Ta-Nb-W compound Ta3Nb2W [Cmmm, #65] by MS1 → cell volume V 207.4 Å³, number of formula units Z 2
niobium copper arsenide (Nb6CuAs2) [P-62m, #189] by MACE-MPA-0 (machine-learned potential) → volume of the conventional unit cell 148.6 Å³, number of atoms in the cell 9
scandium bismuth oxide (ScBiO3) [I4/mcm, #140] by PET-OMat-S (machine-learned potential) → conventional cell volume 311.0 Å³, number of formula units Z 4, volume per atom 15.55 Å³
Cd5S2Se3 [I-4m2, #119] by r²SCAN → unit cell volume (20 atoms) 548.2 Å³, volume per atom 27.41 Å³
titanium vanadium tungsten silicide (Ti2VWSi8) [C222, #21] by PBEsol → cell volume (Z = 2) 320.9 Å³
K2AgBr7 [I4/mmm] by LDA → conventional cell volume (Z = 2) 637.9 Å³
Ni2GaAl2 [P3m1] by LDA → unit cell volume (5 atoms) 64.77 Å³, volume per atom 12.95 Å³
iron cobalt nickel boride (Fe2CoNi3B6) [Amm2, #38] by SevenNet-0 (machine-learned potential) → unit cell volume 191.3 Å³, number of atoms in the cell 24